formula, space group, system, method, remark, surface electron affinity [eV]
Ag2Al2TeS3, C2, "(110) surface, ending in Te over Al, from the bulk band edges", r2SCAN meta-GGA, -, 3.97
Ba2InSe5Tm, Cmc21, "(100)-oriented surface, top layer a half layer of Ba2InSe5Tm, then Ba2InSe5Tm, from the bulk band edges", HSE06 hybrid DFT, 4f levels left out, 3.19
Cu2Se5Sr2Zr, C2/m, "(31-1)-oriented surface, top layer Cu, then SrSe, from the bulk band edges", HSE06 hybrid DFT, -, 3.82
BiScO4, Cmmm, "(010) surface, ending in O over BiScO2, from the bulk band edges", r2SCAN meta-GGA, -, 7.00
LaV3O9, P21/m, "(111) surface, ending in half a plane of O over half a plane of O, half a plane of O and O, from the bulk band edges", r2SCAN meta-GGA, -, 5.39